DFT results

[G0W0 with the Bethe-Salpeter equation (from r²SCAN)] CoSc3O6 in R-3: computed optical gap by G0W0 and the Bethe-Salpeter equation = 1.24 eV, energy of the lowest direct exciton by G0W0 and the Bethe-Salpeter equation = 1.24 eV, binding energy of the lowest singlet exciton on G0W0's levels = 2.16 eV